DFT results

Q: What does r2SCAN give for Fe2Ga3 (P-3m1)?
A: The cell volume (Z = 1) is 73.55 Å³.